Calculated properties

Formula	Space group	Method	Result
trigonal PbAcI	P-3m1	vdW-DF-cx	exfoliation energy 11.8 meV/Å^2
gamma-GeSe	-	r²SCAN+D4	exfoliation energy 24.4 meV/Å^2
TaNCl	Pmmn	r²SCAN+rVV10	exfoliation energy 16.2 meV/Å^2
trigonal Ta2BSe2	P-3m1	r²SCAN+rVV10	exfoliation energy 23.8 meV/Å^2
tetragonal LaSbOSe2	P4/nmm	r²SCAN+rVV10	exfoliation energy 29.5 meV/Å^2; exfoliation energy per unit area without the van der Waals term 13.1 meV/Å^2
trigonal Mg2Al2Se3S2	P-3m1	r²SCAN+rVV10	exfoliation energy 14.5 meV/Å^2; isolated-layer ionization energy IE (work function if metallic) 5.07 eV; net magnetic moment per unit area of a freestanding monolayer 0 μB per nm²; calculated difference between the minimum direct gap and the fundamental band gap of the freestanding monolayer 0.10 eV; calculated band gap increase from bulk to freestanding monolayer 0.09 eV
rhombohedral TlTe	R3m	r²SCAN+rVV10	exfoliation energy 16.8 meV/Å^2
BiScGeTe4	C2/m	r²SCAN+rVV10	exfoliation energy 27.6 meV/Å^2; exfoliation energy per unit area without the van der Waals term 11.8 meV/Å^2
tetragonal BaSnF4	-	r²SCAN+rVV10	exfoliation energy 19.9 meV/Å^2
alpha-SnSe	Pnma	r²SCAN+rVV10	exfoliation energy 32.1 meV/Å^2; exfoliation energy per unit area without the van der Waals term 16.0 meV/Å^2
Zr2Se3S	P-3m1	r²SCAN+rVV10	exfoliation energy 18.3 meV/Å^2
rhombohedral Sc2CBr2	R-3m	r²SCAN+D4	exfoliation energy 13.0 meV/Å^2